Formula & Space group & Functional & Result \\
\hline
intermetallic MoCr4Ir & F-43m, No. 216 & r2SCAN & maximum sphere-projected spin moment 0.42 μ_B; mean spin-splitting energy over the uppermost 1 eV of the occupied bands 0.073 eV; mean spin-splitting energy over the first 1 eV of the unoccupied bands 0.13 eV; max. current spin polarization P_max 21 % \\
intermetallic Ti6NbIn5 & Cmmm, No. 65 & r2SCAN & maximum sphere-projected spin moment 0.71 μ_B; altermagnetic stabilisation energy, min E_other − min E_AM -7.4 meV per magnetic atom \\
Tl2AcNp3O12 (thallium actinium neptunium oxide) & C2/m, No. 12 & r2SCAN+U & maximum sphere-projected spin moment 0.91 μ_B; mean spin-splitting energy over the uppermost 1 eV of the occupied bands 0.029 eV; mean spin-splitting energy over the first 1 eV of the unoccupied bands 0.023 eV; altermagnetic stabilisation energy, min E_other − min E_AM 0.0 meV per magnetic atom \\
Ta3FeN (tantalum iron nitride) & Cmcm, No. 63 & r2SCAN & maximum sphere-projected spin moment 1.73 μ_B \\
intermetallic Zr4FeIr & I422, No. 97 & r2SCAN & maximum sphere-projected spin moment 1.68 μ_B \\
Y2MnGe4O12 & Cmme, No. 67 & r2SCAN+U & maximum sphere-projected spin moment 4.23 μ_B; mean spin-splitting energy over the uppermost 1 eV of the occupied bands 0.009 eV; mean spin-splitting energy over the first 1 eV of the unoccupied bands 0.020 eV; altermagnetic stabilisation energy, min E_other − min E_AM -0.1 meV per magnetic atom \\
AgZn2WO6 (silver zinc tungsten oxide) & C2/m, No. 12 & r2SCAN & maximum sphere-projected spin moment 0.42 μ_B \\
Cr5Rh6As (chromium rhodium arsenide) & Immm, No. 71 & r2SCAN & maximum sphere-projected spin moment 2.94 μ_B \\